MgCdZnAs2 [I41/acd], temperature: 300 by r²SCAN+rVV10 → phonon thermal conductivity along the c axis at room temperature from r2SCAN Boltzmann transport calculations 1.00 W/m·K
P-4m2 AlGaAs₂(001) [zincblende (100)]/Fm-3m NaCl(100) stack by r²SCAN+rVV10 with HSE06 band edges → valence band discontinuity ΔEv (positive if higher in AlGaAs₂) 3.51 eV, conduction band discontinuity ΔEc (positive if higher in AlGaAs₂) -1.43 eV
Pb3PuO6 [R-3] by r²SCAN+U → electric field gradient Vzz at Pb -30.6 ×10²¹ V/m², asymmetry parameter of the electric field gradient at Pb 0.27
SrBe3O4 [P-62c], Pr on Sr's site, in the growth that favours it most by r²SCAN with HSE06 band edges (remark: further charges may be stable) → defect formation energy with EF halfway between the VBM and CBM -1.09 eV
InGaZnO4 [P2/m], N on O's site, an ordered alloy by hybrid DFT (HSE06) (remark: N_O(+5) may not be converged; N_O(+4) may not be converged) → (4+/5+) defect level above the top of the valence band 0.19 eV, (4+/5+) defect level below the bottom of the conduction band 2.79 eV
YZr₃Rh₄ [R-3m] by DFT (r2SCAN) (remark: metallic, and in good metals electrons carry most of the heat) → Pugh's ratio B/G 2.78, longitudinal sound velocity 4.55 km/s, transverse speed of sound 2.24 km/s, Debye-averaged speed of sound 2.52 km/s, Debye temperature θD 282 K, κL,min 0.71 W/m·K
Ca4AgAu3 [I4/mmm] by DFT (r2SCAN) → dNN(Ca–Au) 3.09 angstrom, dNN(Ca–Ag) 3.15 angstrom
In₄AsP₃ [Amm2], (124) slab by r²SCAN+rVV10 → surface energy σ 0.80 J/m²
Ga₇P₆Sb [R3m], neutral P vacancy defect (site 4 of 6), 42-atom cell by hybrid DFT (HSE06) → computed occupied-unoccupied gap 0.000 eV
CaAgAl₆ [P4/mmm] by DFT (r2SCAN) → elastic tensor component C11 123 GPa, elastic tensor component C12 25.0 GPa, elastic tensor component C13 60.7 GPa, elastic tensor component C33 120 GPa, elastic tensor component C44 52.2 GPa, elastic tensor component C66 31.3 GPa
YRhIn2 [Cmcm] by DFT (r2SCAN) → ε1 at 633 nm -0.52, ε2 at 633 nm 15
Pt₁₆BiP [C2/m] by PET-OMat-S (machine-learned potential) → lowest optical-branch frequency at the BZ center (negative for an imaginary mode) -187.7 cm⁻¹
YScMgAg [F-43m] by DFT (r2SCAN) → Bader volume averaged over Y sites 18.9 Å3, Bader volume averaged over Sc sites 15.5 Å3, Bader volume averaged over Mg sites 21.8 Å3, Bader volume averaged over Ag sites 37.7 Å3
RbYI₄ [C2/c] by r²SCAN+rVV10 → Bader volume averaged over Rb sites 29.7 Å3, Bader volume averaged over Y sites 15.9 Å3, Bader volume averaged over I sites 53.8 Å3
RbK₂SnSb₃ [Cm] by r²SCAN+rVV10 → Sn 5p electron count per atom (filled states) 2.7, tin 5p band centre (filled states only, Fermi level at zero) -2.76 eV, Sb 5s electron count per atom (filled states) 1.7, antimony 5s band centre (filled states only, Fermi level at zero) -9.40 eV, Sb 5p electron count per atom (filled states) 3.8, antimony 5p band centre (filled states only, Fermi level at zero) -2.57 eV
Zr₂AuAl [I4/mmm] by DFT (r2SCAN) → interband ε2 at 0.5 eV 52, interband ε2 at 0.75 eV 37, interband ε2 at 1 eV 26, interband ε2 at 1.25 eV 18, interband ε2 at 1.5 eV 15, interband ε2 at 2 eV 12
Na₃Ca₂WO₆ [C2/m] by r²SCAN+U → mean on-site force constant Φii of Na 60 N/m, mean on-site force constant Φii of Ca 174 N/m, mean on-site force constant Φii of W 507 N/m, mean on-site force constant Φii of O 172 N/m
Ag₂TlPO₄ [I-42m] by DFT (r2SCAN) → V/N 14.9 Å3/atom
Na₂RuCl₆ [R-3], on the lattice of Na2RuBr6 by rVV10 → lowest optical-branch frequency at the BZ center (negative for an imaginary mode) 38.53 cm⁻¹
RuTeSe [Fdd2] by r²SCAN + SOC → r²SCAN bandgap including SOC 0.52 eV
Y₄In₅Ga₂ [P2/m] by DFT (r2SCAN) → bare intraband plasma frequency ħω_p 3.68 eV, minimum Drude plasma frequency over polarization directions 2.66 eV, energy of the lowest-lying plasmon 13.09 eV, localized surface plasmon resonance quality factor −ε1/ε2 at 633 nm 0.00, fraction of incident sunlight absorbed by an opaque specimen 41 %, T_vis of a 10 nm film 24 %
Ca₃MoO₆ [R-3] by DD-r²SCANH with spin-orbit coupling → energy by which the lowest direct gap exceeds the band gap with the DD-r2SCANH functional 0.00 eV
NaEuAsS₄ [Ama2], at 300 K by DFT (r2SCAN) → median mean free path (MFP) of heat-conducting phonons 13 nm, median group velocity of heat-carrying phonons 2.0 km/s, median phonon scattering time for heat-carrying modes 6.6 ps
AgRhO₃ [Pmma] by DFT (r2SCAN) → elastic tensor component C44 21.7 GPa, elastic tensor component C55 26.8 GPa, elastic tensor component C66 52.2 GPa